{"compound": "film of Au(111) (Fm-3m) on RbLaO2(0001) (R-3m)", "method": "r²SCAN+rVV10", "remark": "this method failed a lab check: work of separation", "work of separation [J m-2]": 0.521}
{"compound": "film of CuAlS2(110) (I-42d) on ScTaO4(110) (P2/c)", "method": "r²SCAN+rVV10", "work of separation [J m-2]": 1.27, "shortest nearest-neighbour distance across the interface [angstrom]": 1.79, "interface dipole Δ [eV]": 1.05}
{"compound": "film of Al2O3(0001) (R-3c) on GeTe(111) (Fm-3m)", "method": "r²SCAN+rVV10", "work of separation [J m-2]": 0.57, "shortest nearest-neighbour distance across the interface [angstrom]": 2.05, "interface dipole Δ [eV]": -0.04}
{"compound": "film of Sb2Te3(0001) (R-3m) on UO2F2(0001) (R-3m)", "method": "r²SCAN+rVV10", "work of separation [J m-2]": 0.298, "shortest nearest-neighbour distance across the interface [angstrom]": 3.46, "interface dipole Δ [eV]": -1.75}
{"compound": "P4mm BaTiO3(110) on P42/mnm ZnF2(100)", "method": "r²SCAN+rVV10", "work of separation [J m-2]": 1.60, "shortest nearest-neighbour distance across the interface [angstrom]": 1.90, "interface dipole Δ [eV]": -1.32}
{"compound": "film of InS(010) (Pnnm) on KPrTe2(0001) (R-3m)", "method": "r²SCAN+rVV10", "work of separation [J m-2]": 0.292, "shortest nearest-neighbour distance across the interface [angstrom]": 3.25, "interface dipole Δ [eV]": 2.48}
{"compound": "film of Al(110) (Fm-3m) on Cu3NbS4(110) (P-43m), coincidence cell 3", "method": "r²SCAN+rVV10", "remark": "this method failed a lab check: work of separation", "work of separation [J m-2]": 0.971}
{"compound": "Ir(111) on SrMoO4(001) (scheelite structure)", "method": "r²SCAN+rVV10", "remark": "this method failed a lab check: a work of adhesion's change between two substrates", "work of separation [J m-2]": 0.78, "work of adhesion (capped at twice the metal surface energy) [J m-2]": 0.78, "equilibrium contact angle [degrees]": 137}